Computed values

* triclinic C$_{10}$H$_{26}$Co$_{3}$N$_{4}$O$_{20}$P$_{4}$ in P-1: r2SCAN+U+rVV10 VB effective density of states at 300 K 8.8e+20 cm⁻³, ΔE to next VB (same spin) 0.07 eV, separation of the valence-band edges of the two spin channels 0.00 eV
* monoclinic Co(BF$_{4}$)$_{2}$ in C2/c: r2SCAN+U+rVV10 VB effective density of states at 300 K 2.1e+21 cm⁻³, ΔE to next VB (same spin) 0.00 eV, separation of the valence-band edges of the two spin channels 0.89 eV
* orthorhombic Ga$_{2}$GeV$_{12}$S$_{24}$ in Imm2: r2SCAN VB effective density of states at 300 K 1.4e+20 cm⁻³, ΔE to next VB (same spin) 0.00 eV, separation of the valence-band edges of the two spin channels 0.24 eV
* orthorhombic Rb₂UF₆ (rubidium uranium fluoride) in Immm, no. 71: r2SCAN+U VB effective density of states at 300 K 1e+21 cm⁻³, ΔE to next VB (same spin) 0.21 eV
* orthorhombic CsEuZnO$_{3}$ in Cmcm: r2SCAN VB effective density of states at 300 K 2.1e+20 cm⁻³, ΔE to next VB (same spin) 0.00 eV, separation of the valence-band edges of the two spin channels 1.02 eV
* orthorhombic Ac$_{2}$PuO$_{6}$ in Pnnm: r2SCAN VB effective density of states at 300 K 4.1e+20 cm⁻³, ΔE to next VB (same spin) 0.00 eV, separation of the valence-band edges of the two spin channels 1.10 eV
* triclinic KCuHF$_{6}$ in P1: r2SCAN VB effective density of states at 300 K 9.8e+20 cm⁻³, ΔE to next VB (same spin) 0.07 eV, separation of the valence-band edges of the two spin channels 0.04 eV
* monoclinic La$_{2}$ScTiO$_{6}$ in P2$_{1}$/c: r2SCAN+U VB effective density of states at 300 K 9.4e+20 cm⁻³, ΔE to next VB (same spin) 0.00 eV
* rhombohedral Ca$_{2}$MnPuO$_{6}$ in R-3: r2SCAN+U VB effective density of states at 300 K 1.7e+20 cm⁻³, ΔE to next VB (same spin) 0.09 eV, separation of the valence-band edges of the two spin channels 1.84 eV
* monoclinic K$_{3}$CrPu$_{2}$Te$_{6}$ in C2/m: r2SCAN+rVV10 VB effective density of states at 300 K 5.7e+18 cm⁻³, ΔE to next VB (same spin) 0.46 eV, separation of the valence-band edges of the two spin channels 0.78 eV
* monoclinic Rb$_{2}$La$_{2}$PuO$_{6}$ in C2/m: r2SCAN VB effective density of states at 300 K 1.7e+21 cm⁻³, ΔE to next VB (same spin) 0.00 eV, separation of the valence-band edges of the two spin channels 1.69 eV
* monoclinic Tl$_{3}$Zn$_{2}$CrF$_{9}$ in C2/m: r2SCAN+U VB effective density of states at 300 K 1.9e+20 cm⁻³, ΔE to next VB (same spin) 1.08 eV, separation of the valence-band edges of the two spin channels 2.61 eV
* weberite-type Ag2NiCrF7 in Imma: r2SCAN+U VB effective density of states at 300 K 3e+20 cm⁻³, ΔE to next VB (same spin) 0.00 eV, separation of the valence-band edges of the two spin channels 0.04 eV